Formula & Symmetry & Functional & Median photon energy of the optical transitions [eV] \\
\hline
Mo3WS2Se6 & P3m1 & r2SCAN+D3(BJ) & 3.976 \\
SnRb2H5F & I4mm & HSE06+BSE & 6.411 \\
NbLiO3 & P4mm & PBEsol & 6.031 \\
LuScC3N6 & R3 & r²SCAN & 6.713 \\